First-principles data

Within SevenNet-0 (machine-learned potential), L12-ordered CoPd3 is found to have a cell volume V of 58.32 Å³ and a number of atoms in the cell of 4. CsVN2 (#227) was studied in MACE-MPA-0 (machine-learned potential), where its unit cell volume (Z = 8) equals 592.1 Å³ and its volume per atom equals 18.50 Å³. Sc4O4(OH)2S (#166) was studied in vdW-DF-cx, where its cell volume V (hexagonal axes) equals 430.6 Å³ and its number of formula units Z equals 3. calcium titanate-type magnesium aluminate was studied in SOGGA11, where its conventional cell volume equals 241.4 Å³, its number of formula units Z equals 4 and its volume per atom equals 8.622 Å³. OsBi6O12 (#148) was studied in DFT-PBEsol, where its cell volume (hexagonal axes) equals 843.5 Å³ and its number of formula units Z equals 3. Rb3CaPb2F9 (#164) was studied in DFT-r2SCAN, where its conventional cell volume equals 307.3 Å³ and its number of formula units Z equals 1. Within DFT-r2SCAN, kagome Fe3Sn2 is found to have a cell volume V (hexagonal axes, Z = 6) of 492.6 Å³. Within DFT-r2SCAN, ordered Si0.5Ge0.25Sn0.25 (#156) is found to have a volume of the unit cell (4 atoms) of 96.28 Å³. Within MACE-MPA-0 (machine-learned potential), AuAgSb (#129) is found to have a conventional cell volume (Z = 2) of 133.0 Å³. Within PET-OMat-S (machine-learned potential), Sn2GeSeTe2 (#156) is found to have a unit cell volume (Z = 1) of 180.2 Å³ and a volume per atom of 30.03 Å³. Within r²SCAN+D3(BJ), As2S3 (arsenic(III) sulfide) (#2) is found to have a volume of the unit cell (Z = 4) of 492.3 Å³. RuIn3 (#136) was studied in SevenNet-0 (machine-learned potential), where its volume of the unit cell (16 atoms) equals 371.3 Å³ and its volume per atom equals 23.21 Å³. Pt35SiS36 (#25) was studied in r²SCANh, where its unit cell volume equals 1336 Å³ and its number of formula units Z equals 1. Within r²SCAN+U, β-MnO2 (P42/mnm) is found to have a unit cell volume (6 atoms) of 55.44 Å³. Within PET-OMAD-S (machine-learned potential), Al2PN (#115) is found to have a volume of the unit cell of 59.12 Å³, a number of atoms in the cell of 4 and a volume per atom of 14.78 Å³. Within DFT-PBEsol, Ta6AlGa (#115) is found to have a unit cell volume of 271.8 Å³ and a number of formula units Z of 2.